First-principles data

r2SCAN+rVV10 gives a-B$_{48}$C$_{13}$N$_{39}$ (3.109 g/cc) (remark: a learned potential made the glass; the glass is under strong stress) a glass-limit thermal conductivity at room temperature from Cahill's formula of 1.9 W/(m·K), a high-temperature k$_{min}$ from the Cahill model of 4.8 W/(m·K), a longitudinal wave velocity of 13.7 km s⁻¹ and a shear-wave velocity V$_{S}$ of 8.33 km s⁻¹.
PBEsol predicts that bismuth oxytelluride [I4/mmm] (biaxial ε$_{∥}$ = -1.6%, (110) plane) has a theoretical VBM–CBM gap of 0.00 eV.
r²SCAN predicts that Mn$_{2}$RhIr [I4/mmm] has a real part ε$_{1}$ of the complex permittivity for 633 nm light of 13 and a dielectric loss factor ε″ at 633 nm wavelength of 41.
HSE06 gives N$_{O}$ in Ca$_{2}$Hf$_{7}$O$_{16}$ [R$\bar{3}$] (Wyckoff site 6c, atomic coordinates 0, 0, 0.43) (remark: further charges may be stable) a transition level ε(+3/+2) measured from the VBM of 1.12 eV, a transition level ε(+3/+2) measured down from the CBM of 4.85 eV, a transition level ε(+2/+1) measured from the VBM of 1.85 eV, a transition level ε(+2/+1) measured down from the CBM of 4.12 eV, a transition level ε(+1/−1) measured from the VBM of 2.06 eV and a transition level ε(+1/−1) measured down from the CBM of 3.92 eV.
r2SCAN+rVV10 predicts that Cs$_{3}$Sn$_{2}$I$_{2}$Br$_{5}$ [I4/mmm] has a valence-band separation E$_{v1}$ − E$_{v2}$ of 0.38 eV.
r²SCAN predicts that Ti$_{3}$Rh$_{2}$Ir [P4/mmm] has a net magnetic moment μ of 0.00 Bohr magnetons per atom.
AM05 gives the (010) surface of CuBiO$_{2}$ [C2/m] (9.0 Å thick layer) a CBM depth below vacuum of 3.23 eV.
r²SCAN gives the (100) surface of delta-gadolinium disilicate [Pnma] (2 O termination above Si) a γ$_{surf}$ of 1.01 J m⁻².